Simulation summary

compound	space group	method	result
Ce2GeAt2	P-3m1	r²SCAN+rVV10	hole mass (in the ab plane) 40 m_e
PbAgNa<sub>2</sub>Cl<sub>8</sub>	P-1	r²SCAN+rVV10	hole mass (at 2° from [1−10]) 4.7 m_e; hole mass (at 11° from [11−1]) 38 m_e
AlGa<sub>3</sub>Se<sub>4</sub>	P6<sub>3</sub>mc	r²SCAN+rVV10	hole mass (in the ab plane) 1.8 m_e; hole mass (along c) 0.17 m_e
CsSb<sub>2</sub>Br<sub>7</sub>	P-1	r²SCAN+rVV10	hole mass (at 16° from [1−10]) 2.1 m_e; hole mass (at 16° from [11−1]) 4.8 m_e; hole mass (at 17° from c) 8.8 m_e
TiSmO<sub>3</sub>Cl	C2/m	r2SCAN meta-GGA	hole mass (at 12° from a) 2.4 m_e; hole mass (along b) 5.5 m_e; hole mass (at 12° from the normal to the ab plane) 7.3 m_e